{"formula": "PdSn3", "sg": "Cmcm", "xc": "r2SCAN", "states at Fermi level with spin-orbit coupling [per eV per atom]": 0.44}
{"formula": "Y4Al4O11", "sg": "P1", "xc": "HSE06", "calculated least direct gap [eV]": 3.00, "calculated band gap with spin-orbit coupling [eV]": 2.76}